Simulation summary

Hf1 Mg6 O8 (No. 225) | MACE-MPA-0 (machine-learned potential) | lowest optical phonon at the zone centre (negative if imaginary): 122.7 cm⁻¹